Simulation summary

## CuPt-ordered InGaAs2 [R3m]
r2SCAN+rVV10 results
cell volume (hexagonal axes): 303.6 Å³
number of formula units Z: 3

## Ca₂Ir₇Pt₂B₆ [C222, No. 21]
r²SCAN results
cell volume (Z = 2): 474.3 Å³

## Cu₂CrO₂ [P3̄m1, No. 164]
HSE results
remark: not the ground state
cell volume: 57.11 Å³
number of atoms in the cell: 5
volume per atom: 11.42 Å³

## Rb₂NaRhCl₆ [P3̄m1, No. 164]
GGA-PBEsol results
cell volume (10 atoms): 278.6 Å³

## NbCuBr2F [P2/m]
r²SCAN results
cell volume: 102.8 Å³
number of atoms in the cell: 5
volume per atom: 20.56 Å³

## Mg₂In₂S₂Se₃ [P3̄m1, No. 164]
r2SCAN+D3(BJ)-ATM results
cell volume: 219.3 Å³
number of atoms in the cell: 9
volume per atom: 24.37 Å³

## BaLa₃Al₈ [P3m1, No. 156]
r2SCAN+SOC results
cell volume: 278.5 Å³
number of formula units Z: 1
volume per atom: 23.21 Å³

## Cs₃Ta₂NbO₉ [Cmmm, No. 65]
SevenNet-l3i5 (machine-learned potential) results
cell volume: 429.9 Å³
number of formula units Z: 2

## MgBe₂O₃ [Imm2, No. 44]
HSE results
cell volume (Z = 2): 98.88 Å³

## W₂Mo₂Ge₃Si₅ [Amm2, No. 38]
GGA-PBEsol results
cell volume: 334.1 Å³
number of atoms in the cell: 24
volume per atom: 13.92 Å³

## L10 NiFe [P4/mmm]
DFT-LDA results
cell volume: 20.64 Å³
number of atoms in the cell: 2

## Ta2O5 [Cmmm]
vdW-DF2 results
cell volume (14 atoms): 204.4 Å³

## Zr₃TiBi₂P₂ [P3m1, No. 156]
rev-vdW-DF2 results
cell volume: 170.5 Å³
number of formula units Z: 1

## SnGeO₄ [Pmn2₁, No. 31]
GGA-PBE results
cell volume: 133.9 Å³
number of formula units Z: 2
volume per atom: 11.15 Å³

## W₃P [I4̄2m, No. 121]
GGA-PBE results
cell volume (32 atoms): 473.3 Å³

## Li₇VF₉ [Cm, No. 8]
r2SCAN+U results
cell volume (Z = 2): 307.7 Å³

## Ti2VO5 [C2/c]
r2SCAN+U results
cell volume: 342.4 Å³
number of formula units Z: 4
volume per atom: 10.70 Å³

## Nb₄VGa₃ [I4/mcm, No. 140]
SevenNet-0 (machine-learned potential) results
cell volume: 529.8 Å³
number of atoms in the cell: 32

## InMn2Rh3 [P4/mmm]
MACE-MPA-0 (machine-learned potential) results
cell volume: 90.42 Å³
number of atoms in the cell: 6
volume per atom: 15.07 Å³

## InGa3Sb4 [P-43m]
r2SCAN+rVV10 results
cell volume: 239.6 Å³
number of formula units Z: 1
volume per atom: 29.95 Å³

## Nb₄TaC₂N₃ [P6̄m2, No. 187]
mBEEF results
cell volume: 109.2 Å³
number of formula units Z: 1
volume per atom: 10.92 Å³

## La₂Pa₂O₇ [Fd3̄m, No. 227]
r²SCAN results
cell volume: 1374 Å³
number of atoms in the cell: 88
volume per atom: 15.61 Å³

## LiPtPd2 [Cmmm]
HISS results
cell volume (Z = 2): 114.2 Å³

## Pt2GeSi [P21/m]
GGA-PBE results
cell volume: 129.9 Å³
number of formula units Z: 2
volume per atom: 16.24 Å³

## BaAgBr6 [C2/m]
OFR2 results
cell volume (Z = 2): 482.2 Å³

## TiBiSc2O6 [R32]
PET-OMat-S (machine-learned potential) results
cell volume (hexagonal axes, Z = 3): 383.8 Å³

## MgZnO₂ [R3̄m, No. 166]
r²SCAN results
cell volume (hexagonal axes, 12 atoms): 114.0 Å³
volume per atom: 9.500 Å³

## Hf₂PdNi₃Al₂ [P4̄m2, No. 115]
r²SCAN results
cell volume: 115.6 Å³
number of atoms in the cell: 8

## wurtzite-derived Zn₂PN₃
r²SCAN results
cell volume: 250.6 Å³
number of atoms in the cell: 24
volume per atom: 10.44 Å³

## RbMnP [P4/nmm, No. 129]
r2SCAN+rVV10 results
cell volume (Z = 2): 144.3 Å³

## IrMn₈ [I4/mmm, No. 139]
r²SCAN results
remark: not the ground state; doubtful
cell volume (18 atoms): 196.3 Å³

## Ti3Al4 [I4/mmm]
r²SCAN results
cell volume: 225.9 Å³
number of atoms in the cell: 14
volume per atom: 16.13 Å³